Computed values

Formula  Space group  Functional  Result
Hf4MoSi3C8  No. 156  PET-OMat-S (machine-learned potential)  unit cell volume (16 atoms) 217.6 Å³
Ag2Be17S18  No. 113  r2SCAN meta-GGA  unit cell volume (74 atoms) 1086 Å³; volume per atom 14.68 Å³
BaLaPt4  No. 216  WC  unit cell volume (Z = 4) 480.8 Å³
Th2PaPt4  No. 1  r2SCAN meta-GGA  unit cell volume 309.3 Å³; number of atoms in the cell 14